At the HSE06 level, the random-alloy phase of AgIn0.5Ga0.5O2 (R-3m) shows a computed band gap with spin-orbit coupling of 1.75 eV, a least direct gap at the points calculated of 2.87 eV and a computed gap bowing of 0.27 eV.